Computed values

[PET-OMat-S (machine-learned potential)] La2CrO4 in I4/mmm, no. 139: cell volume V = 201.8 Å³, number of atoms in the cell = 14
[DFT-LDA] ZrGe2N4 in R3m, no. 160: unit cell volume (hexagonal axes, 42 atoms) = 464.4 Å³, volume per atom = 11.06 Å³
[r2SCAN+U] Pb5Zr2Ti3O15 in Pmm2: volume of the unit cell (25 atoms) = 343.0 Å³
[PET-MAD-S 1.6 (machine-learned potential)] Al6SbP2As3 in P31m: unit cell volume = 277.2 Å³, number of atoms in the cell = 12, volume per atom = 23.10 Å³